DFT results

Within vdW-DF-cx, V(K)^0 (9-fold site) in Ag2K3F7 in No. 68 (24-site supercell) is found to have a density of states within about 0.4 eV of the Fermi level of 0.239 states/eV per atom. NbHfZr2Se8 in No. 12 ((100) in-plane biaxial strain of +1%) was studied in LDA, where its density of states within about 0.4 eV of the Fermi level equals 0.371 states/eV per atom. Zr substituting for Nb in NbGe2 in P3212 (1 in 9) was studied in PBEsol, where its density of states within about 0.4 eV of the Fermi level equals 0.339 states/eV per atom. Within r2SCAN+rVV10, NiInAg2F8 in No. 10 is found to have a density of states within about 0.4 eV of the Fermi level of 0.392 states/eV per atom, a spin polarisation near the Fermi level of 47.82 % and a largest spin moment on one atom of 1.462 μB.